DFT results

r2SCAN+rVV10 predicts that YZnAsO in P4/nmm has a mean atomic volume of 17 Å³/atom.